Crystal	Symmetry	Method	Result
trigonal Cd5HgS4Se2	P3m1, No. 156	PET-OMAD-S+D3(BJ) (machine-learned potential)	unit-cell volume (Z = 1) 301.9 Å³
MnFePdNi	Pmmm	GGA-PBE	unit-cell volume 52.63 Å³; number of formula units Z 1; volume per atom 13.16 Å³